Calculations on tetragonal Pt₂SrGeSi (space group P4/nmm, No. 129) with r²SCAN yield a states at the Fermi level of 0.41 per eV per atom. Calculations on monoclinic Al₂MoTi₂ (space group C2/m, No. 12) with r²SCAN yield a states at the Fermi level of 0.66 per eV per atom.